Q: What does a learned potential, harmonic, on a structure that the potential relaxed and DFT didn't give for rhombohedral La2Cd14Ga3 in No. 166 (element: La)?
A: The ratio of the lowest phonon gap's upper edge to its lower (1 if there is no gap) by a learned potential is 1, the zero-point energy by a learned potential is 17.6 meV per atom, the vibrational entropy at 298 K by a learned potential is 899 J/(mol K), the mean frequency of La's vibrations by a learned potential is 86 cm⁻¹ and the root-mean-square displacement of La along one axis at 298 K by a learned potential is 0.102 Å.